First-principles data

Q: What does r²SCAN give for GaCoGd in Pnma?
A: The unit cell volume (Z = 4) is 220.9 Å³.

Task: estimate the r²SCAN result for zinc-blende CdSe in F-43m.
Answer: unit cell volume 229.9 Å³ and number of formula units Z 4

Task: estimate the PET-OMat-S (machine-learned potential) result for Zn$_5$Se$_4$Te in Immm.
Answer: unit cell volume 408.9 Å³ and number of formula units Z 2

Task: estimate the r2SCAN+U result for distorted trirutile Ta$_2$CrO$_6$.
Answer: unit cell volume 209.2 Å³, number of formula units Z 2 and volume per atom 11.62 Å³

Task: estimate the r²SCAN result for AlNaTe$_2$ in Ibam.
Answer: unit cell volume (Z = 4) 475.4 Å³

Task: estimate the r²SCAN result for hexagonal ZrO in P-62m.
Answer: unit cell volume (Z = 3) 77.22 Å³

Task: estimate the GGA-PBEsol result for ZnMg$_{14}$Sb in P$\bar{6}$m2.
Answer: unit cell volume 349.0 Å³, number of atoms in the cell 16 and volume per atom 21.81 Å³

Q: What does GGA-PBEsol give for ZnPdSc in Cmcm?
A: The unit cell volume is 200.1 Å³, the number of formula units Z is 4 and the volume per atom is 16.67 Å³.

Q: What does PET-OMAD-S (machine-learned potential) give for WPtSrO$_6$ in P312?
A: The unit cell volume is 126.0 Å³ and the number of atoms in the cell is 9.

Task: estimate the vdW-DF3-opt2 result for Rh$_2$IrSi$_2$ in C2/m.
Answer: unit cell volume 141.0 Å³ and number of formula units Z 2

Q: What does r²SCAN give for Au$_2$PdLi$_2$ in R$\bar{3}$m?
A: The unit cell volume (hexagonal axes) is 228.2 Å³, the number of atoms in the cell is 15 and the volume per atom is 15.21 Å³.

Task: estimate the r2SCAN-L result for Nb2WAu2 in I4/mmm.
Answer: unit cell volume (Z = 2) 174.2 Å³

Q: What does r²SCAN give for AgNaTe in Pnma?
A: The unit cell volume (Z = 4) is 302.6 Å³.

Q: What does r2SCAN+U give for TcNiNa$_2$O$_4$ in P2/m?
A: The unit cell volume is 85.84 Å³, the number of atoms in the cell is 8 and the volume per atom is 10.73 Å³.

Q: What does PET-OMat-S (machine-learned potential) give for Cu$_7$W in Fm$\bar{3}$m?
A: The unit cell volume (32 atoms) is 404.2 Å³ and the volume per atom is 12.63 Å³.

Q: What does GGA-PBEsol give for TiSiO$_4$ in Cmmm?
A: The unit cell volume (Z = 2) is 110.2 Å³ and the volume per atom is 9.185 Å³.

Q: What does HSE06 give for V$_2$BiInO$_8$ in I$\bar{4}$?
A: The unit cell volume is 283.2 Å³ and the number of atoms in the cell is 24.

Task: estimate the GGA-PBEsol result for Zn$_2$Hg$_2$CaSe$_5$ in I$\bar{4}$m2.
Answer: unit cell volume (Z = 2) 542.2 Å³

Task: estimate the r2SCAN+rVV10 result for Au$_2$O$_3$Se$_3$S in C2/m.
Answer: unit cell volume (Z = 4) 682.9 Å³

Q: What does GGA-PBEsol give for InAl4As3Sb2 in C2?
A: The unit cell volume is 523.9 Å³, the number of formula units Z is 2 and the volume per atom is 26.20 Å³.

Task: estimate the vdW-DF2 result for CoTeBr in P3m1.
Answer: unit cell volume 79.42 Å³ and number of atoms in the cell 3

Task: estimate the HSE12s result for VSiP in P4/nmm.
Answer: unit cell volume 76.73 Å³ and number of formula units Z 2

Q: What does r2SCAN+rVV10 give for Na$_2$B$_3$N$_3$Se in P321?
A: The unit cell volume is 130.7 Å³, the number of formula units Z is 1 and the volume per atom is 14.52 Å³.

Task: estimate the r²SCAN result for Ag7Cd in Fm-3m.
Answer: unit cell volume (Z = 4) 563.0 Å³ and volume per atom 17.59 Å³